Simulation summary

[AM05] trigonal Hf2Ta2CN3 (space group P-3m1): average DOS within approximately ±0.2 eV of the Fermi level = 0.319 states/eV per atom
[PBEsol] L12 FePt3, +1.6% biaxial strain in the (001) plane, other dimensions held (remark: not the ground state): average DOS within approximately ±0.2 eV of the Fermi level = 1.197 states/eV per atom, average Fermi velocity = 2.986 10⁵ m/s, spin polarisation of the electronic states near the Fermi level = -42.41 %, largest on-site spin moment = 3.242 Bohr magnetons, strain-induced change in total energy = 12.17 meV atom⁻¹, mean in-plane stress σ∥ (positive = tensile) = 8.269 GPa [lab value: unstrained FePt3 (Cu3Au type, Pm-3m): ordered moment 3.3 μB (for Fe, atomically ordered, neutron diffraction)]
[SG4] NiAu2Cu5 (space group Pmmm): average DOS within approximately ±0.2 eV of the Fermi level = 0.375 states/eV per atom
[HSE06] orthorhombic PtPdCu3 (space group Imm2): average DOS within approximately ±0.2 eV of the Fermi level = 0.301 states/eV per atom
[WC] Mo2Ag2CuAl3 (space group P4mm): average DOS within approximately ±0.2 eV of the Fermi level = 0.522 states/eV per atom
[PBEsol] tetragonal BaAu2P4 (space group I4/mmm): average DOS within approximately ±0.2 eV of the Fermi level = 0.388 states/eV per atom, Hill shear modulus = 12.79 GPa, Young's modulus (Voigt–Reuss–Hill average) = 36.55 GPa, Hill-averaged Poisson ratio = 0.429
[HSE06] hexagonal CaHgSn (space group P63mc), (10-10) slab, 16.6 Å film: average DOS within approximately ±0.2 eV of the Fermi level = 0.250 states/eV per atom
[r2SCAN] cubic TaCoCu4 (space group F-43m), on the lattice of TaIrCu4 (remark: doubtful: the cells may be in different spin or electronic states, so their differences needn't come from the stated change): average DOS within approximately ±0.2 eV of the Fermi level = 0.593 states/eV per atom
[LDA] cubic Nb3Co (space group Pm-3n), on the lattice of Nb3Rh: average DOS within approximately ±0.2 eV of the Fermi level = 0.916 states/eV per atom, largest on-site spin moment = 0.000 Bohr magnetons
[LDA] hexagonal LaIr3Ni2 (space group P6/mmm): average DOS within approximately ±0.2 eV of the Fermi level = 0.895 states/eV per atom
[vdW-DF-cx] Zr2PtPd (space group Cmmm): average DOS within approximately ±0.2 eV of the Fermi level = 1.067 states/eV per atom, average Fermi velocity = 4.463 10⁵ m/s
[LDA] tetragonal CeCu2Si2 (space group I4/mmm), (100) slab, 4.0 Å film: average DOS within approximately ±0.2 eV of the Fermi level = 3.504 states/eV per atom
[HISS] tetragonal La2Y2In2O (space group I4/mmm): average DOS within approximately ±0.2 eV of the Fermi level = 0.216 states/eV per atom, Hill shear modulus = 43.54 GPa, Young's modulus (Voigt–Reuss–Hill average) = 106.7 GPa, single-crystal elastic constant C11 = 128.5 GPa, single-crystal elastic constant C12 = 50.64 GPa, single-crystal elastic constant C13 = 29.59 GPa
[BLYP] tetragonal RhAg4 (space group I4/m), +2.4% uniaxial strain along [001], other dimensions held: average DOS within approximately ±0.2 eV of the Fermi level = 0.528 states/eV per atom, strain-induced change in total energy = 3.849 meV atom⁻¹, uniaxial stress σ (positive in tension) = 2.526 GPa
[r2SCAN] orthorhombic Ca2NiCuSn4 (space group Amm2), (010) slab, 8.7 Å film: average DOS within approximately ±0.2 eV of the Fermi level = 0.472 states/eV per atom
[PBEsol] trigonal Pt2CuB (space group P-3m1), on the lattice of Pt2AgB: average DOS within approximately ±0.2 eV of the Fermi level = 0.274 states/eV per atom, average Fermi velocity = 6.345 10⁵ m/s, direction-averaged ωp = 4.992 eV, unscreened plasma energy in the basal plane = 4.594 eV, Drude plasma energy ħω_p along the c axis = 5.706 eV, ρ × λ (directional average) = 14.26 10⁻¹⁶ Ω m²